DFT results

Crystal & Space group & System & Functional & Remark & Result \\
\hline
ErTmW$_2$N$_6$ & No. 15 & - & r2SCAN meta-GGA & 4f levels left out & theoretical minimum direct band gap 2.79 eV; theoretical band-gap energy (incl. SOC) 2.61 eV; theoretical direct band gap with SOC 2.75 eV \\
AlSiTe$_3$ & No. 162 & p-type carriers & r2SCAN with spin–orbit coupling & The undoped crystal's own electrons and holes change the coefficient by 10 μV/K or more up to 10¹⁸ per cm³ at 900 K, and the second set's often at heavier doping and lower temperature too. Those values hang on the gap, and on giving electrons and holes the same relaxation time. r2SCAN usually makes a gap too narrow. HSE06 gives these bands a gap of 1.47 eV & peak thermoelectric power factor per relaxation time at 300 K for a thermopower magnitude of 100 μV/K or more 19 ×10¹⁰ W/(m K² s) \\
orthorhombic GeAsSe(001)/cubic SrTe(100) heterojunction & - & - & r2SCAN+rVV10 with HSE06 band edges & - & band offset VBM(film) − VBM(substrate) -1.20 eV; band offset CBM(film) − CBM(substrate) -1.12 eV \\
hexagonal Nb$_3$Te$_4$(11$\bar{2}$0)/low-BaSi$_2$O$_5$(100) interface & - & - & r2SCAN+rVV10 & - & closest atomic contact across the interface 3.37 Å; interfacial dipole 0.413 eV \\
BaGa$_2$Ge$_2$O$_8$ & No. 14 & substitutional Mg impurity at the Ga site, 4e site at (0.43, 0.08, 0.73), most favorable growth conditions for the defect & r2SCAN with HSE06 band edges & further charges may be stable & formation energy at the VBM for charge state 0 1.80 eV; formation energy at the VBM for charge state -1 3.86 eV \\
Li6CrF12 & R-3 & - & r2SCAN meta-GGA & - & CBM effective mass 42.00 m_0 \\
Al$_{11}$S$_{16}$ & No. 115 & - & r2SCAN meta-GGA & - & maximum ρλ over the transport axes 67.4 ×10⁻¹⁶ Ω m² \\
Ba$_2$PdCuSb$_2$ & No. 187 & - & r2SCAN+rVV10 & - & bulk modulus B 55 GPa \\
Zn$_2$Al & No. 139 & - & DFT (PBEsol) & - & electronic DOS in a window of about ±0.2 eV centered on the Fermi energy 0.270 states/eV per atom; mean magnitude of the group velocity on the Fermi surface 13.38 10⁵ m/s \\
SrNi$_2$RhGa$_4$ & No. 166 & - & r2SCAN meta-GGA & - & formation energy from the elements -0.49 eV/atom \\
PdCuZn$_6$ & No. 166 & - & r2SCAN meta-GGA & - & ε′(633 nm) -3.6; imaginary relative permittivity (2nk) at 633 nm 16 \\
Na$_2$MgFeF$_7$ & No. 74 & - & r2SCAN+U & - & mean atomic volume 12.4 A^3/atom \\